Computed values

Formula & Space group & Method & Result \\
\hline
indium disilicate (In₂Si₂O₇) & C2/m & PET-OMat-S (machine-learned potential) & conventional cell volume (Z = 2) 273.3 Å³ \\
SnZnO₂ & Imma & DFT (LDA) & volume of the conventional unit cell (16 atoms) 257.7 Å³ \\
NbRu₂Ir & P4/mmm & PET-MAD-S 1.6 (machine-learned potential) & cell volume (4 atoms) 58.52 Å³; volume per atom 14.63 Å³ \\
Sr₅AgZn₄ & P4/mmm & DFT (r2SCAN) & unit cell volume 293.4 Å³; number of formula units Z 1; volume per atom 29.34 Å³ \\
C2H14F4O5TeZr & P-1 & SevenNet-0+D3(BJ) (machine-learned potential) & unit-cell volume 538.7 Å³; number of atoms in the cell 54 \\
Nb₂VNi₉ & P6₃mc & DFT-PBE & unit cell volume 293.0 Å³; number of formula units Z 2 \\
ZrTiHfN₃ & Imm2 & DFT-PBEsol & cell volume V (12 atoms) 131.0 Å³; volume per atom 10.92 Å³ \\
Ca₄Ge₄O₁₁ & P1 & r2SCAN+rVV10 & volume of the conventional unit cell 212.6 Å³; number of formula units Z 1; volume per atom 11.19 Å³ \\
BaAg₂Al₄ & Cmmm & DFT (r2SCAN) & unit cell volume 300.6 Å³; number of atoms in the cell 14 \\
Y₂RuAl & P4/mmm & vdW-DF-cx & conventional cell volume (4 atoms) 84.74 Å³ \\
Sr₃Br₅Cl & P4/nmm & r2SCAN+rVV10 & unit cell volume (18 atoms) 580.5 Å³ \\
CoPtBr₆ & R3̄ & DFT (r2SCAN) & unit-cell volume (hexagonal axes) 606.0 Å³; number of formula units Z 3; volume per atom 25.25 Å³ \\
La₃Y₉Sc₇Al₁₂SbO₄₈ & R3 & DFT (r2SCAN) & unit-cell volume (hexagonal axes, 240 atoms) 2911 Å³ \\
gallium orthophosphate (GaPO₄) & Pnma & DFT (r2SCAN) & unit cell volume (Z = 4) 258.2 Å³ \\
LaRuSi₃ & I4mm & DFT (r2SCAN) & unit cell volume (Z = 2) 181.2 Å³; volume per atom 18.12 Å³ \\
YAgS₂ & P3̄m1 & r2SCAN+rVV10 & cell volume V 84.92 Å³; number of formula units Z 1; volume per atom 21.23 Å³ \\
Cs₂NaGaBr₆ & Fm3̄m & BEEF-vdW & cell volume V (Z = 4) 1418 Å³ \\
Sr₂SnF₈ & C2/m & MS-B86bl & unit-cell volume 371.8 Å³; number of atoms in the cell 22; volume per atom 16.90 Å³ \\
MgSn₄S₃Se₂ & Cm & DFT-PBE & unit-cell volume 505.6 Å³; number of atoms in the cell 20; volume per atom 25.28 Å³ \\
CsRbI2 & P4/mmm & SevenNet-l3i5+D3(BJ) (machine-learned potential) & unit cell volume 179.5 Å³; number of formula units Z 1 \\
Cu₃AuIn₅Sn₃ & Cm & hybrid DFT (HSE06) & unit cell volume 535.0 Å³; number of formula units Z 2; volume per atom 22.29 Å³ \\
In₂Ga₃O₆(AsO₄) & P3̄ & r2SCAN+rVV10 & unit cell volume (Z = 2) 366.4 Å³ \\
CsSi₂₇Sb₃ & Cmmm & DFT (r2SCAN) & unit cell volume 2848 Å³; number of atoms in the cell 124; volume per atom 22.97 Å³ \\
V₃CrIr₄ & Cmmm & DFT (r2SCAN) & unit cell volume 218.9 Å³; number of formula units Z 2 \\